Simulation summary

PET-OMat-S (machine-learned potential) run on Zn4S3Se (space group Cm, no. 8) finished: cell volume V = 336.8 Å³, number of formula units Z = 2
r2SCAN meta-GGA run on LaPt2Al2 (space group I4/mmm, no. 139) finished: cell volume V = 196.9 Å³, number of formula units Z = 2
r2SCAN meta-GGA run on La2S2Te (space group Immm, no. 71) finished: cell volume V (Z = 2) = 362.1 Å³
r2SCAN meta-GGA run on Na3AgTe2 (space group R-3c, no. 167) finished: cell volume V (hexagonal axes, Z = 6) = 1134 Å³
PET-OMat-S+D3(BJ) (machine-learned potential) run on Hg2SSe (space group Pmc21) finished: cell volume V = 221.8 Å³, number of atoms in the cell = 8
r2SCAN meta-GGA run on TiTaVO7 (space group P2_13, no. 198) finished: cell volume V = 674.4 Å³, number of atoms in the cell = 40, volume per atom = 16.86 Å³
GAM run on CaTlO6Br (space group P312) finished: cell volume V (Z = 1) = 126.6 Å³
r2SCAN meta-GGA run on CrB-type HfAl (space group Cmcm) finished: cell volume V (8 atoms) = 149.6 Å³